{"compound": "PbSn2Ca3Se6", "space_group": "C2/m", "method": "PBEsol", "minimum optical phonon frequency ω_min at the Γ point (imaginary modes negative) [cm⁻¹]": 45.80}
{"compound": "Bi2O3", "space_group": "R-3c", "method": "PBEsol", "minimum optical phonon frequency ω_min at the Γ point (imaginary modes negative) [cm⁻¹]": 80.11}
{"compound": "NiFeMn2", "space_group": "Pmm2", "system": "at 6 gigapascals", "method": "r2SCAN", "minimum optical phonon frequency ω_min at the Γ point (imaginary modes negative) [cm⁻¹]": 150.4}
{"compound": "orthorhombic CrB", "method": "PBEsol", "minimum optical phonon frequency ω_min at the Γ point (imaginary modes negative) [cm⁻¹]": 286.1}